PBEsol gives Ga<sub>5</sub>InP<sub>6</sub> (Pmm2) ([100], [010] shear strain component = +0.75%) (remark: doubtful) an electron effective mass m* of 0.19 m_e.

r2SCAN+rVV10 gives C<sub>12</sub>H<sub>10</sub>Br<sub>2</sub>O<sub>6</sub> (P2<sub>1</sub>/c) an electron effective mass m* of 6.70 m_e.

r2SCAN predicts that NaK<sub>2</sub>SbF<sub>6</sub> (P2<sub>1</sub>/c) has an electron effective mass m* of 1.50 m_e.

r2SCAN+U gives Co3OF5 (Pmn21) an electron effective mass m* of 16.00 m_e.

r2SCAN+rVV10 predicts that MoO<sub>3</sub>Cl (P1) has an electron effective mass m* of 0.43 m_e.

r2SCAN+U+rVV10 gives VI<sub>2</sub>Br (Amm2) an electron effective mass m* of 9.30 m_e.

HISS predicts that Ca2SnSe2S2 (Pbam) has an electron effective mass m* of 0.32 m_e.

rev-vdW-DF2 gives C3BrN (P21/m) an electron effective mass m* of 0.99 m_e.

HSE06 predicts that MgUBa<sub>2</sub>S<sub>6</sub> (Fm-3m) has an electron effective mass m* of 1.18 m_e.

r2SCAN predicts that Nb<sub>2</sub>BaO<sub>6</sub> (P-31m) has an electron effective mass m* of 2.50 m_e.

r2SCAN gives LaH<sub>3</sub> (Fm-3m) an electron effective mass m* of 0.66 m_e.

HSE06 predicts that KBr2Cl (R-3m) has an electron effective mass m* of 0.86 m_e.

GFN1-xTB (tight binding) gives B<sub>6</sub>As<sub>5</sub>Sb (Cm) (biaxially strained by -2% in the (001) plane) an electron effective mass m* of 0.33 m_e.

r2SCAN+U gives Ni5(SeO3)4Cl2 (P-1) an electron effective mass m* of 20.00 m_e.

r2SCAN gives MgSeO<sub>4</sub> (I-4) an electron effective mass m* of 0.67 m_e.

r2SCAN+rVV10 gives BiBa<sub>6</sub>As<sub>2</sub>P (P2<sub>1</sub>/c) an electron effective mass m* of 0.26 m_e.

r2SCAN predicts that BeFrF<sub>3</sub> (Pnma) has an electron effective mass m* of 0.46 m_e.

rVV10 predicts that C<sub>9</sub>H<sub>5</sub>N (P-1) (at 1 GPa) (remark: doubtful) has an electron effective mass m* of 2.41 m_e.

r2SCAN predicts that CdPbF<sub>6</sub> (P-31c) has an electron effective mass m* of 0.62 m_e.

PBEsol predicts that ordered Ga<sub>0.5</sub>Al<sub>0.5</sub>N (Cm) (biaxially strained by -1.6% in the (001) plane) has an electron effective mass m* of 0.25 m_e.

BEEF-vdW gives CaSn2Te3 (P-3m1) (-2% biaxial strain in the (0001) plane) an electron effective mass m* of 0.18 m_e.

PBEsol predicts that AuLi<sub>3</sub>Cl<sub>4</sub> (R3m) has an electron effective mass m* of 0.60 m_e.

LAK gives NaRb<sub>5</sub>O<sub>2</sub>Te (P4/mmm) an electron effective mass m* of 0.42 m_e.

GLLB-SC gives ordered MgSi<sub>0.5</sub>Ge<sub>0.5</sub>As<sub>2</sub> (I-4) an electron effective mass m* of 0.52 m_e.